Within Boltzmann equation in r²SCAN+U, rhombohedral AlMoO₃ (R3m) (temperature: 300) (remark: without scattering by spins) is found to have a mean lattice thermal conductivity in r2SCAN+U at 300 K of 48.4 W/(m K), a lattice thermal conductivity in its worst direction at 300 K by the Boltzmann equation in r2SCAN+U of 45.04 W/(m K) and a ratio of the best direction's lattice thermal conductivity to the worst's at 300 K by the Boltzmann equation in r2SCAN+U of 1.11.